PbGe2Se3 [Cmc21]; HSE06 hybrid DFT; theoretical band gap: 1.2 eV
Al2PAs [P-4m2]; DFT-LDA; theoretical band gap: 1.3 eV
YBiTe3 [No. 166]; HSE06 hybrid DFT; theoretical band gap: 1.0 eV
Li3NbO4 [No. 5]; HSE06 hybrid DFT; theoretical band gap: 4.6 eV